DFT results

At the r²SCAN level, Nb2Ru5SnB2 in P4/mbm shows a real permittivity ε′ at 633 nm of 18 and an Im(ε) at 633 nm of 30.
According to r²SCAN, HfZrCuGe4 in Cmcm has a Fermi-level DOS including spin-orbit effects of 0.26 per eV per atom.
At the r2SCAN+rVV10 level, the (0001) surface of K3Pd8Hg in R3m (another cut) shows a surface energy γ of 0.9 J/m^2.
According to r2SCAN+rVV10, Ba3Sr4O7 in Immm has a bulk modulus B of 86 GPa.
At the r²SCAN level, La8CoSn2 in C2/m shows a Fermi-level DOS including spin-orbit effects of 0.80 per eV per atom.
At the r²SCAN level, ScTa6Sn6 in P6/mmm shows an atomic volume of 21 Å³ per atom.
According to HSE06 with spin–orbit coupling, ordered Ba1.5Sr0.5Ge in Ibam has a Seebeck coefficient Sc of the undoped material at 300 K of -214 μV/K, a Seebeck coefficient Sc of the undoped material at 600 K of -113 μV/K and a Seebeck coefficient Sc of the undoped material at 900 K of -65 μV/K.
According to r2SCAN+SOC, CaMgAu2Ga in I-4m2 (remark: doubtful: it includes the strain energy of another functional's geometry) has a ΔHf of -0.7 eV per atom.